First-principles data

Compound  Space group  Case  Theory  Remark  Result
Na$_{2}$BaHgSb$_{2}$  Pmc2$_{1}$, No. 26  -  r2SCAN+rVV10  -  bulk modulus B 30 GPa
monoclinic LaTaO$_{4}$  -  native O interstitial, under the most favorable growth conditions for the defect  r2SCAN with HSE06 band edges  further charges may be stable  formation energy in the -2 charge state with the Fermi level at the valence band maximum 7.17 eV
Sr$_{2}$Ag$_{2}$In  P4/mbm, No. 127  -  r²SCAN  -  reflectance at 450 nm 50 %; reflectance at 550 nm 62 %; reflectance at 633 nm 60 %; reflectance at 650 nm 59 %
PdCuSn4  Fmmm  neutral Pd-on-Cu antisite, 24-atom cell, from the pure elements  r²SCAN  -  ΔE$_{f}$ -1.30 eV
CrCoP$_{2}$  Pmn2$_{1}$, No. 31  -  r2SCAN with spin–orbit coupling  -  m$_{L}$(Co) with spins along the a direction 0.011 Bohr magnetons; orbital magnetic moment of cobalt with spins along c 0.010 Bohr magnetons
ordered Zr$_{0.5}$Ti$_{0.5}$Al$_{3}$  P$\bar{6}$m2, No. 187  -  PBEsol  -  formation energy -0.36 eV atom⁻¹
Ba$_{3}$S$_{4}$I$_{2}$  C2/c, No. 15  substitutional Te impurity at the I site, in equilibrium with the host's decomposition products  r2SCAN+rVV10 with HSE06 band edges  -  formation energy in the +1 charge state with the Fermi level at the valence band maximum 0.52 eV; formation energy in the 0 charge state with the Fermi level at the valence band maximum 1.32 eV; formation energy in the -1 charge state with the Fermi level at the valence band maximum 2.14 eV
Ca$_{4}$P$_{2}$O (001) on Sr$_{2}$Si (100)  -  -  r2SCAN+rVV10 with HSE06 band edges  -  valence-band offset (film minus the substrate) -1.03 eV; conduction-band offset (film minus the substrate) 0.21 eV